Simulation summary

crystal, symmetry, theory, hyperbolic bandwidth [eV], average imaginary part of the interband relative permittivity (800–2500 nm)
Mg6Pd10Ag, P-31m, r2SCAN, 0.00, 34
Mg8CuGa2, C2/m, r2SCAN, 0.00, 52
MgPt4Zn8, I4/mmm, r2SCAN, 0.00, 23
HfZrZn6, P-6m2, r2SCAN, 0.00, 31